rVV10 run on C10H24N2NiO6 in #5, at 1 gigapascals (remark: without LO-TO splitting) finished: highest zone-center phonon = 3376 cm-1
HISS run on AgInZr2 in #47 (remark: without LO-TO splitting) finished: highest zone-center phonon = 222 cm-1
PBEsol run on Cr3N in P-6m2, on the lattice of Co3N (remark: without LO-TO splitting) finished: highest zone-center phonon = 660 cm-1
rVV10 run on BrCl2Ga in #12 (remark: without LO-TO splitting) finished: highest zone-center phonon = 403 cm-1
MACE-MPA-0 (machine-learned potential) run on ordered PdIn0.5Al0.5 in #123 (remark: without LO-TO splitting) finished: highest zone-center phonon = 262 cm-1
PET-OMat-S (machine-learned potential) run on Ag2S4SiSr in #23 (remark: without LO-TO splitting) finished: highest zone-center phonon = 490 cm-1
rigid-ion Morse (force field) run on CaZn5O6 in C222 (remark: without LO-TO splitting) finished: highest zone-center phonon = 649 cm-1
r2SCAN run on Ag4LiI5 in R-3m (remark: without LO-TO splitting) finished: highest zone-center phonon = 247 cm-1